Task: estimate the HSE06 result for BeOHF in Pmn21, orthorhombic.
Answer: net moment 0.00 μB/atom

Q: What does r2SCAN+rVV10 give for La(CO3)(OH) in Imm2, orthorhombic?
A: The net moment is 0.00 μB/atom.

Q: What does r²SCAN give for Cu3LiS8 in P-4, tetragonal?
A: The net moment is 0.00 μB/atom.

Q: What does r²SCAN give for BaNaPO4 in P3m1, trigonal?
A: The net moment is 0.00 μB/atom.

Q: What does r²SCAN give for Re4NdSi2 in Cmmm, orthorhombic (remark: 4f moments left out)?
A: The net moment is 0.00 μB/atom.

Q: What does PBE give for Cd3Cs2Te4 in Ibam, orthorhombic?
A: The net moment is 0.00 μB/atom.

Q: What does PBE give for Cu2HfTe3 in C2/m?
A: The net moment is 0.00 μB/atom.

Task: estimate the r2SCAN+D4 result for P8O15 in R3, rhombohedral.
Answer: net moment 0.00 μB/atom

Q: What does r²SCAN give for Sn3Zr5Sb in P63/mcm, hexagonal?
A: The net moment is 0.00 μB/atom.

Task: estimate the r²SCAN result for TlLi4Te3 in P4/mmm, tetragonal.
Answer: net moment 0.00 μB/atom

Task: estimate the HSE06+D3 result for ClO2F in Cm, monoclinic.
Answer: net moment 0.00 μB/atom

Q: What does r²SCAN give for SnNa2S3 in P21, monoclinic?
A: The net moment is 0.00 μB/atom.

Task: estimate the r²SCAN result for tetragonal CoSe.
Answer: net moment 0.00 μB/atom

Q: What does r²SCAN give for Mn4Cu5F18 in C2, monoclinic?
A: The net moment is 0.56 μB/atom.

Q: What does r²SCAN give for Al2ZnTe4 in I-42m, tetragonal?
A: The net moment is 0.00 μB/atom.

Q: What does r²SCAN give for Ir4GeP in P4/mmm, tetragonal?
A: The net moment is 0.00 μB/atom.

Q: What does r²SCAN give for Au2Ra in I41/amd, tetragonal?
A: The net moment is 0.00 μB/atom.

Task: estimate the r2SCAN+rVV10 result for Bi2Au2AgK3 in Pm, monoclinic.
Answer: net moment 0.00 μB/atom

Q: What does r²SCAN give for Fe4BP in P-6, hexagonal?
A: The net moment is 1.43 μB/atom.

Q: What does PBE give for Bi2Te3 in R-3m, rhombohedral?
A: The net moment is 0.00 μB/atom.

Q: What does r²SCAN give for NaHgAs in P4/nmm?
A: The net moment is 0.00 μB/atom.

Q: What does vdW-DF-cx give for VCrTe4 in P2/m, monoclinic (applied [010]–[001] shear of +1.8%)?
A: The net moment is 0.61 μB/atom.

Task: estimate the HSE06 result for LiKSe in Pnma, orthorhombic.
Answer: net moment 0.00 μB/atom

Q: What does PBE give for AgLiGeO3 in P21, monoclinic?
A: The net moment is 0.00 μB/atom.